| Crystal | Space group | Theory | Remark | Result |
|---|---|---|---|---|
| GdRhP | #109 | r2SCAN | the magnetic order is undecided | total spin moment 0.00 μB per formula unit |
| TiVO4 | #30 | PBEsol | - | total spin moment per formula unit 1.00 μB |
| tetragonal scheelite BiVO4 | #88 | r2SCAN | - | net moment per formula unit 0.00 μB |
| SrFeCO2 | #123 | LDA | another spin order may be lower | magnetic moment per formula unit 1.56 μB |